r²SCAN+rVV10 with HSE06 band edges predicts that a missing Mg atom in Mg2CdSeS2 (space group Cmc2_1, orthorhombic) (optimal growth conditions for forming the defect) (remark: further charges may be stable) has a formation energy (charge +4, Fermi level at VBM) of 0.41 eV, a formation energy (charge +3, Fermi level at VBM) of 0.48 eV, a formation energy (charge +2, Fermi level at VBM) of 0.41 eV, a formation energy (charge +1, Fermi level at VBM) of 2.05 eV, a formation energy (charge 0, Fermi level at VBM) of 2.75 eV and a formation energy (charge -1, Fermi level at VBM) of 3.62 eV. r²SCAN with HSE06 band edges predicts that an Al atom occupying a Zn lattice site in zinc orthosilicate-III (optimal growth conditions for forming the defect) (remark: further charges may be stable) has a formation energy (charge +1, Fermi level at VBM) of -2.78 eV and a formation energy (charge 0, Fermi level at VBM) of 1.81 eV. r²SCAN with HSE06 band edges gives H in an interstitial position in ordered In0.5Ga0.5N (space group Pmc2_1, orthorhombic) (optimal growth conditions for forming the defect) a formation energy (charge +1, Fermi level at VBM) of -0.10 eV and a formation energy (charge 0, Fermi level at VBM) of 1.48 eV. r²SCAN with HSE06 band edges predicts that a missing Bi atom in AgBi2InS5 (space group Cmc2_1, orthorhombic) (at (0, 0.35, 0.28) on Wyckoff site 4a, growth optimized to form this defect) (remark: further charges may be stable) has a formation energy (charge +1, Fermi level at VBM) of 0.87 eV, a formation energy (charge -1, Fermi level at VBM) of 1.99 eV and a formation energy (charge -3, Fermi level at VBM) of 3.31 eV. r²SCAN with HSE06 band edges predicts that a missing N atom in orthorhombic magnesium germanium nitride (at (0.1, 0.14, 0.41) on Wyckoff site 4a, growth optimized to form this defect) has a formation energy (charge +3, Fermi level at VBM) of -1.30 eV, a formation energy (charge +2, Fermi level at VBM) of -0.89 eV, a formation energy (charge +1, Fermi level at VBM) of -0.36 eV, a formation energy (charge 0, Fermi level at VBM) of 2.40 eV and a formation energy (charge -1, Fermi level at VBM) of 5.74 eV. r²SCAN with HSE06 band edges gives a missing O atom in rhombohedral dysprosium oxide fluoride (optimal growth conditions for forming the defect) (remark: further charges may be stable) a formation energy (charge +2, Fermi level at VBM) of -8.21 eV, a formation energy (charge +1, Fermi level at VBM) of -4.00 eV, a formation energy (charge 0, Fermi level at VBM) of 0.72 eV, a formation energy (charge -1, Fermi level at VBM) of 6.64 eV and a formation energy (charge -2, Fermi level at VBM) of 12.79 eV. r²SCAN with HSE06 band edges predicts that a Nb atom occupying a Ti lattice site in Cu2TiTe3 (space group C2/m, monoclinic) (optimal growth conditions for forming the defect) (remark: further charges may be stable) has a formation energy (charge +1, Fermi level at VBM) of 0.46 eV and a formation energy (charge 0, Fermi level at VBM) of 0.72 eV. r²SCAN with HSE06 band edges predicts that a Co atom occupying a Zr lattice site in ordered PbZr0.5Ti0.5O3 (space group P4mm, tetragonal) (optimal growth conditions for forming the defect) (remark: further charges may be stable) has a formation energy (charge -3, Fermi level at VBM) of 7.01 eV.